Calculated properties

Calculations on Ga4AgPt3Sr2 [#115] with r2SCAN yield an abs. cross section per particle volume (small sphere in water, 400–700 nm) of 28 μm²/μm³ and an abs. cross section per particle volume (small sphere in water, 700–1350 nm) of 4.9 μm²/μm³.
With r2SCAN, we obtain for Sr2AgHg [Amm2] an abs. cross section per particle volume (small sphere in water, 400–700 nm) of 43 μm²/μm³ and an abs. cross section per particle volume (small sphere in water, 700–1350 nm) of 5.5 μm²/μm³.
Calculations on Zr4InC2Te [P-6m2] with r2SCAN yield an abs. cross section per particle volume (small sphere in water, 400–700 nm) of 17 μm²/μm³ and an abs. cross section per particle volume (small sphere in water, 700–1350 nm) of 5.9 μm²/μm³.
Calculations on Sn7Rh2Ca3 [#65] with r2SCAN yield an abs. cross section per particle volume (small sphere in water, 400–700 nm) of 19 μm²/μm³ and an abs. cross section per particle volume (small sphere in water, 700–1350 nm) of 6.2 μm²/μm³.